- Heusler Ru2TiSn (Fm-3m), (100) surface, ending in half a plane of Ru over TiSn, from the bulk band edges: HSE06 surface electron affinity 2.38 eV
- hexagonal Hf6Sb2As (P-62m, #189): PET-OMat-S (machine-learned potential) formation energy per atom -0.54 eV atom⁻¹
- Y2ScAg (P4mm): r²SCAN plasma energy ħω_p 2.36 eV, rms Fermi velocity ⟨v_F²⟩^(1/2) 2.45 ×10⁵ m/s, bulk resistivity × electron mean free path 24.5 ×10⁻¹⁶ Ω m², lowest plasma frequency ω_p 1.45 eV, ω_p,max 2.70 eV, ρλ product along the best axis 19.5 ×10⁻¹⁶ Ω m²
- hexagonal Y2PdSb2 (P6_3mc, #186): r²SCAN+rVV10 formation energy per atom -1.26 eV atom⁻¹
- tetragonal Sc2RhGa5 (I4/mmm, #139): r²SCAN interband imaginary permittivity ε″ at 3 eV 15, interband imaginary permittivity ε″ at 5 eV 9.3
- triclinic AgCu3In4Te8 (P1, #1), interstitial Cl atom: the study of a defect in HSE06 (with r²SCAN+rVV10's lattice and size correction) HSE06 donor ionization energy 0.73 eV, acceptor transition level of the defect above the valence band maximum (HSE06) 0.35 eV, deepest defect level from the nearest band edge (HSE06) 0.35 eV
- Fm-3m Cu(100) on Pbca HfO2(010): r²SCAN+rVV10 (remark: this method failed a lab check: work of separation) interface separation energy 1.52 J/m²
- (121) orthorhombic La3Au4Ge4 surface (Immm, #71), Au termination above Ge: r²SCAN vertical relaxation of surface gold (negative towards the centre of the slab) -0.20 Å
- cubic Co2Pd2O7 (Fd-3m, #227): r²SCAN+U 400–700 nm absorption cross section per volume of a sphere in water in the small-particle limit 7.1 μm²/μm³, 700–1350 nm absorption cross section per volume of a sphere in water in the small-particle limit 8.6 μm²/μm³
- rhombohedral Y2Pt6CuB (R-3m, #166): r²SCAN η of the EFG at B 0.00, B quadrupolar coupling constant C_Q (absolute value) 0.370 MHz, max. NQR freq. (B) 0.185 MHz
- orthorhombic Mg3CuZn2 (Cmmm, #65): r²SCAN 400–700 nm absorption cross section per volume of a sphere in water in the small-particle limit 7.8 μm²/μm³, 700–1350 nm absorption cross section per volume of a sphere in water in the small-particle limit 1.6 μm²/μm³
- Ag2FeGaO4 (P-3m1), at 300 K: r²SCAN+U 50% quantile of the κ_L-weighted phonon frequency distribution 85 cm^-1, 90% quantile of the κ_L-weighted phonon frequency distribution 217 cm^-1
- monoclinic Y3AuGa3 (C2/m, #12): r²SCAN plasma energy ħω_p 2.36 eV, rms Fermi velocity ⟨v_F²⟩^(1/2) 3.59 ×10⁵ m/s, bulk resistivity × electron mean free path 34.6 ×10⁻¹⁶ Ω m², lowest plasma frequency ω_p 1.69 eV, ω_p,max 3.10 eV, ρλ product along the best axis 21.7 ×10⁻¹⁶ Ω m²
- orthorhombic BaBiO2I (Cmcm, #63), T = 600 K: r²SCAN v_median of heat carriers along the axis of smallest κ 1.1 km s⁻¹, median τ of heat-carrying phonons along the direction of lowest κ 12 ps
- Mg2S3O (P21): HSE06+BSE lowest direct exciton binding energy 0.595 eV
- rhombohedral FeVO3 (R3c, #161): r²SCANh maximum local magnetic moment 3.85 Bohr magnetons, saturation magnetisation μ_0M_s 0.00 T, ferromagnetic stabilization energy relative to the lowest competing magnetic order -178 meV per magnetic atom; vs expt.: FeVO3 (phase not stated): saturation moment per atom 0.03 μB (4.2 K, at 11 kG, weak net moment, vibrating coil magnetometer)
- Cu3MnSe4 (I-42m), at 300 K: r²SCAN percentage ratio of third-order to harmonic forces under classical thermal sampling 30, percent of heat-carrying phonon scattering due to four-phonon processes 27, percent of lattice heat conduction due to interband phonon tunneling 3
- CaTeO4 (P2/c), on the lattice of CaWO4: PBEsol static dielectric constant κ 11.2
- rhombohedral ScPt4Al3 (R-3m, #166), neutral antisite Pt on the Sc sublattice, 32-atom host supercell: optB88-vdW electronic density of states near the Fermi level (within about 0.4 eV) 0.320 states/eV per atom
- orthorhombic ScCoIr2B2 (Cmmm, #65): r²SCAN 400–700 nm absorption cross section per volume of a sphere in water in the small-particle limit 12 μm²/μm³, 700–1350 nm absorption cross section per volume of a sphere in water in the small-particle limit 4.2 μm²/μm³
- monoclinic HgSc2Se2Te2 (C2, #5), cell parameters taken from HgGa2Se2Te2: HSE06 calculated band gap 1.73 eV
- monoclinic WO3 (P2_1/c, #14): r²SCAN Bader partial charge averaged over W sites 3.19 e, Bader partial charge averaged over O sites -1.06 e
- triclinic C9H7ClN2O2 (P-1, #2): r²SCAN+rVV10 occupation n_2p per C atom 2.7, normalized first moment of the occupied C 2p projected density of states about the VBM -5.10 eV, occupation n_1s per H atom 0.6, normalized first moment of the occupied H 1s projected density of states about the VBM -6.58 eV, occupation n_2p per O atom 4.4, normalized first moment of the occupied O 2p projected density of states about the VBM -4.11 eV
- Al4ZrGeS10 (Amm2), -1% biaxial strain in the (100) plane: GLLB-SC hole effective mass (harmonic mean over directions) 0.597 m_e
- rhombohedral NiMnTi2O6 (R3, #146), T = 300 K: r²SCAN+U lattice thermal conductivity 9.0 W/(m·K), lattice thermal conductivity κ_l in the absence of isotopic disorder 9.0 W/(m·K), lattice thermal conductivity at a crystallite size of 100 nm 5.4 W/(m·K), lattice heat diffusivity 3.0 mm²/s, constant-volume heat capacity 3.00 MJ/(m³ K), anharmonic phonon linewidth as a percentage of phonon frequency (weighted by heat capacity) 2.3
- tetragonal TaNbAl6 (P4/mmm, #123): r²SCAN formation energy per atom -0.43 eV atom⁻¹
- Y2MgSi2 (P4/mbm), (110) surface, ending in half a plane of Mg over Y: r²SCAN work function Φ 3.35 eV
- EuCoOS (P63mc): r²SCAN per-axis rms displacement of Eu atoms from equilibrium at 0 K 0.036 Å, per-axis rms displacement of Co atoms from equilibrium at 0 K 0.045 Å, per-axis rms displacement of O atoms from equilibrium at 0 K 0.057 Å, per-axis rms displacement of S atoms from equilibrium at 0 K 0.050 Å
- cubic K3ReH6 (Fm-3m, #225): r²SCAN occupation n_3p per K atom 6.0, normalized first moment of the occupied K 3p projected density of states about the VBM -14.93 eV, occupation n_5d per Re atom 5.9, normalized first moment of the occupied Re 5d projected density of states about the VBM -2.43 eV, occupation n_1s per H atom 1.4, normalized first moment of the occupied H 1s projected density of states about the VBM -3.78 eV
- trigonal Zr2O (P-3m1, #164): r²SCAN volume per atom 16.1 Å³/atom
- triclinic Ho5V2O12 (P-1, #2): r²SCAN+U shifted to the HSE06 gap RI (long-wavelength limit) 2.27, electronic dielectric constant 5.14, Δn (long-wavelength limit) 0.394, birefringence at a wavelength of 589 nm 2.371, E_onset (direct absorption, α = 1/μm) 1.80 eV
- WB2 on c-BN(001): r²SCAN interface energy 4.64 J/m²